formula; symmetry; functional; remark; result
PrH2(111) on Y2C(0001); -; r2SCAN+rVV10; -; "work of separation 1.22 J/m²; shortest distance across 2.42 Å; contact potential -1.29 eV"
Al1 N5 Sc2 Y2; #160; DFT (PBEsol); doubtful: the gap is so narrow that the bands may be crossed or inverted; calculated smallest direct gap 0.914 eV
MnScSb2; P-3m1; PBEsol+DMFT; -; "largest lasting moment of a d shell in the paramagnet 3.614 μB; largest instantaneous moment of a d shell 3.756 μB"
Cs2 Ga1 In1 Te4; #9; HSE06 hybrid DFT; -; calculated least direct gap 2.26 eV
In1 O3 Tl3; #11; r2SCAN+rVV10; -; "shear modulus 16.0 GPa; Young's modulus 40.7 GPa; Poisson ratio 0.27; density 9.87 g/cm³; hydrostatic bulk modulus 27.0 GPa; universal anisotropy index 2.0"
Au2 Ba8 Ni1 Zn1; #10; r2SCAN meta-GGA; -; "resistivity times mean free path along worst axis 46.4 ×10⁻¹⁶ Ω m²; spin polarisation of current -3 %"
Mo2 P4 Ta1 W1; #42; HSE06 hybrid DFT; -; volume 14 Å³/atom
Ga2 In1 Rh2; #127; r2SCAN meta-GGA; -; states at the Fermi level 0.26 per eV per atom
δ-manganese(II) orthogermanate; -; HSE06 hybrid DFT; -; sizes of the largest moments within atomic spheres (Mn) 4.20 μB
Pb3CdSnS5; R3m; PET-OMat-S (machine-learned potential); -; bulk modulus 56 GPa
Al1 Ru2 Sc3; #123; r2SCAN meta-GGA; -; "nearest neighbours (Sc–Ru) 2.72 Å; nearest neighbours (Sc–Al) 2.95 Å"
B2 Re1 V1; #38; SOGGA11; -; formation energy -0.5 eV/atom
Co1 Np1 Rb1 Se3; #11; r2SCAN+rVV10; -; calculated band gap with spin-orbit coupling 0.00 eV
Ga4 K2 O7; #162; PBE0; without LO-TO splitting; highest zone-center phonon frequency 811 cm-1
P-3m1 SrMg2As2(0001) on P-4m2 AlInP2(100) [zincblende (110)], fit 2; -; r2SCAN+rVV10 with HSE06 band edges; -; "valence offset (film less substrate) 0.228 eV; conduction offset (film less substrate) -0.101 eV"
Cl4 Hg1 Sr1 (211) surface; #88; r2SCAN meta-GGA; -; surface ionization energy 7.6 eV